{"compound": "hexagonal Ta5VN6", "space_group": "P-62m", "method": "r2SCAN meta-GGA", "conventional cell volume [Å³]": 133.6, "number of atoms in the cell": 12, "volume per atom [Å³]": 11.14}
{"compound": "ZrNi4S4", "space_group": "I-42m", "method": "DFT (PBEsol)", "conventional cell volume [Å³]": 291.3, "number of atoms in the cell": 18}
{"compound": "tetragonal SrScPt2Zn", "space_group": "I-4m2", "method": "DFT (PBEsol)", "conventional cell volume (10 atoms) [Å³]": 206.6, "volume per atom [Å³]": 20.66}
{"compound": "monoclinic Ba2S5O", "space_group": "C2", "method": "DFT (PBEsol)", "remark": "doubtful: it relaxed to a cell whose proportions differ from the given one's by over 8%", "conventional cell volume [Å³]": 422.3, "number of atoms in the cell": 16}
{"compound": "rhombohedral Tl2O", "space_group": "R-3m", "method": "revTPSS", "conventional cell volume (hexagonal axes) [Å³]": 405.4, "number of atoms in the cell": 18}
{"compound": "Heusler HfNi2Sn", "method": "DFT (PBEsol)", "conventional cell volume (16 atoms) [Å³]": 238.4}
{"compound": "monoclinic PdPt7Ge2", "space_group": "Cm", "method": "DFT (PBEsol)", "conventional cell volume [Å³]": 316.3, "number of formula units Z": 2, "volume per atom [Å³]": 15.82}
{"compound": "tetragonal ScMnSi", "space_group": "P4/nmm", "method": "SevenNet-l3i5 (machine-learned potential)", "conventional cell volume [Å³]": 97.67, "number of atoms in the cell": 6}